DFT results

r²SCAN run on YRhO3 (Pnma, #62) finished: Bader partial charge averaged over Y sites = 2.24 e, Bader partial charge averaged over Rh sites = 1.30 e, Bader partial charge averaged over O sites = -1.18 e
r2SCAN+U run on CaMn2Cm2Ti2O12 (P1, #1) finished: Bader partial charge averaged over Ca sites = 1.60 e, Bader partial charge averaged over Mn sites = 2.04 e, average Bader charge of Cm = 2.15 e, Bader partial charge averaged over Ti sites = 2.36 e, Bader partial charge averaged over O sites = -1.22 e
r²SCAN run on Ni2CoAl (F-43m, #216) finished: Bader partial charge averaged over Ni sites = -0.60 e, Bader partial charge averaged over Co sites = -0.70 e, Bader partial charge averaged over Al sites = 1.90 e
r²SCAN run on Sr2Ir4ZnGa3 (P-4m2, #115) finished: Bader partial charge averaged over Sr sites = 1.42 e, Bader partial charge averaged over Ir sites = -1.15 e, Bader partial charge averaged over Zn sites = 0.34 e, Bader partial charge averaged over Ga sites = 0.47 e
r²SCAN run on NbP3O9 (Cc, #9) finished: Bader partial charge averaged over Nb sites = 2.23 e, Bader partial charge averaged over P sites = 3.90 e, Bader partial charge averaged over O sites = -1.55 e
r²SCAN run on K2NiH6 (Fm-3m, #225) finished: Bader partial charge averaged over K sites = 0.83 e, Bader partial charge averaged over Ni sites = 0.39 e, Bader partial charge averaged over H sites = -0.34 e
r2SCAN+U+rVV10 run on RbTlCuBr6 (P1) finished: Bader partial charge averaged over Rb sites = 0.86 e, Bader partial charge averaged over Tl sites = 1.16 e, Bader partial charge averaged over Cu sites = 0.81 e, Bader partial charge averaged over Br sites = -0.47 e
r2SCAN+rVV10 run on K2NiSb2 (Cmcm, #63) finished: Bader partial charge averaged over K sites = 0.76 e, Bader partial charge averaged over Ni sites = -0.24 e, Bader partial charge averaged over Sb sites = -0.64 e
r²SCAN run on ScZr2Pt (Immm, #71) finished: Bader partial charge averaged over Sc sites = 1.45 e, Bader partial charge averaged over Zr sites = 0.49 e, Bader partial charge averaged over Pt sites = -2.43 e
r2SCAN+rVV10 run on C24H20Mn3N10O10 (P-1) finished: Bader partial charge averaged over Mn sites = 1.58 e, Bader partial charge averaged over C sites = 0.46 e, Bader partial charge averaged over O sites = -1.29 e, Bader partial charge averaged over N sites = -0.70 e, Bader partial charge averaged over H sites = 0.20 e
r2SCAN+rVV10 run on C15H18N2O2 (P1, #1) finished: Bader partial charge averaged over C sites = 0.24 e, Bader partial charge averaged over H sites = 0.08 e, Bader partial charge averaged over O sites = -1.25 e, Bader partial charge averaged over N sites = -1.34 e
r²SCAN run on Pd12InSn3 (P4/mmm, #123) finished: Bader partial charge averaged over Pd sites = -0.29 e, Bader partial charge averaged over In sites = 0.84 e, Bader partial charge averaged over Sn sites = 0.88 e
r²SCAN run on CaNi2RhGa4 (R-3m, #166) finished: Bader partial charge averaged over Ca sites = 1.38 e, Bader partial charge averaged over Ni sites = -0.41 e, Bader partial charge averaged over Rh sites = -0.75 e, Bader partial charge averaged over Ga sites = 0.05 e
r²SCAN run on Au5In6 (C2/m, #12) finished: Bader partial charge averaged over Au sites = -0.83 e, Bader partial charge averaged over In sites = 0.70 e
r2SCAN+U run on Sr2GdWO6 (C2/m) finished: Bader partial charge averaged over Sr sites = 1.62 e, Bader partial charge averaged over Gd sites = 2.11 e, Bader partial charge averaged over W sites = 2.87 e, Bader partial charge averaged over O sites = -1.37 e
r²SCAN run on CaIrF6 (C2/m, #12) finished: Bader partial charge averaged over Ca sites = 1.72 e, Bader partial charge averaged over Ir sites = 2.23 e, Bader partial charge averaged over F sites = -0.66 e
r²SCAN run on CoRh3 (P-6m2) finished: Bader partial charge averaged over Co sites = 0.35 e, Bader partial charge averaged over Rh sites = -0.12 e
r2SCAN+rVV10 run on SbAs3 (R-3m, #166) finished: Bader partial charge averaged over Sb sites = 0.40 e, Bader partial charge averaged over As sites = -0.13 e
r²SCAN run on Pb2SmAl3O8 (Pn-3m, #224) finished: Bader partial charge averaged over Pb sites = 1.35 e, Bader partial charge averaged over Sm sites = 2.25 e, Bader partial charge averaged over Al sites = 2.57 e, Bader partial charge averaged over O sites = -1.58 e
r²SCAN run on Fe6RhPt5 (Immm, #71) finished: Bader partial charge averaged over Fe sites = 0.76 e, Bader partial charge averaged over Rh sites = -0.47 e, Bader partial charge averaged over Pt sites = -0.82 e
r²SCAN run on LiBa2Fe2N3 (C2/c, #15) finished: Bader partial charge averaged over Li sites = 0.86 e, Bader partial charge averaged over Ba sites = 1.34 e, Bader partial charge averaged over Fe sites = 0.69 e, Bader partial charge averaged over N sites = -1.64 e
r2SCAN+rVV10 run on Sb2O2(CO3) (Cm, #8) finished: Bader partial charge averaged over Sb sites = 2.02 e, Bader partial charge averaged over C sites = 2.36 e, Bader partial charge averaged over O sites = -1.28 e
r²SCAN run on GdYS2F2 (P4mm, #99) finished: Bader partial charge averaged over Gd sites = 2.08 e, Bader partial charge averaged over Y sites = 2.17 e, Bader partial charge averaged over S sites = -1.29 e, Bader partial charge averaged over F sites = -0.84 e
r²SCAN run on HoPtAs (P6_3/mmc, #194) finished: Bader partial charge averaged over Ho sites = 1.78 e, Bader partial charge averaged over Pt sites = -1.15 e, Bader partial charge averaged over As sites = -0.63 e
r²SCAN run on Sc3Mg3Pd2Pt (P-62m) finished: Bader partial charge averaged over Sc sites = 1.55 e, Bader partial charge averaged over Mg sites = 1.46 e, Bader partial charge averaged over Pd sites = -2.73 e, Bader partial charge averaged over Pt sites = -3.59 e
r2SCAN+rVV10 run on Y6Bi2As3Te (C2/m, #12) finished: Bader partial charge averaged over Y sites = 1.76 e, Bader partial charge averaged over Bi sites = -1.67 e, Bader partial charge averaged over As sites = -1.92 e, Bader partial charge averaged over Te sites = -1.43 e
r2SCAN+rVV10 run on Ag2AuSbTe4 (P2/m, #10) finished: Bader partial charge averaged over Ag sites = 0.15 e, Bader partial charge averaged over Au sites = -0.19 e, Bader partial charge averaged over Sb sites = 0.58 e, Bader partial charge averaged over Te sites = -0.17 e
r2SCAN+rVV10 run on K3YSc2Se6 (C2/m, #12) finished: Bader partial charge averaged over K sites = 0.79 e, Bader partial charge averaged over Y sites = 1.97 e, Bader partial charge averaged over Sc sites = 1.83 e, Bader partial charge averaged over Se sites = -1.33 e
r2SCAN+rVV10 run on Na2Ca3Br6Cl2 (R-3m) finished: Bader partial charge averaged over Na sites = 0.89 e, Bader partial charge averaged over Ca sites = 1.57 e, Bader partial charge averaged over Br sites = -0.81 e, Bader partial charge averaged over Cl sites = -0.81 e
r²SCAN run on CaMgIn (I4/mmm, #139) finished: Bader partial charge averaged over Ca sites = 1.34 e, Bader partial charge averaged over Mg sites = 1.18 e, Bader partial charge averaged over In sites = -2.52 e
r²SCAN run on Y3CuAl5 (P-62m) finished: Bader partial charge averaged over Y sites = 1.48 e, Bader partial charge averaged over Cu sites = -1.62 e, Bader partial charge averaged over Al sites = -0.57 e
r²SCAN run on U2PtAl3 (P6_3/mmc, #194) finished: Bader partial charge averaged over U sites = 0.63 e, Bader partial charge averaged over Pt sites = -3.20 e, Bader partial charge averaged over Al sites = 0.65 e